## V3S in P42/nbc
DFT-r2SCAN results
shear elastic modulus: 101 GPa
Young's modulus: 262 GPa
Poisson's coefficient ν: 0.30
crystal density: 6.17 g cm⁻³
bulk modulus under hydrostatic loading: 214 GPa
A^U: 0.22

## PdCoV₂ in P4/mmm
DFT-r2SCAN results
shear elastic modulus: 81.7 GPa
Young's modulus: 212 GPa
Poisson's coefficient ν: 0.30
crystal density: 8.57 g cm⁻³
bulk modulus under hydrostatic loading: 170 GPa
A^U: 1.2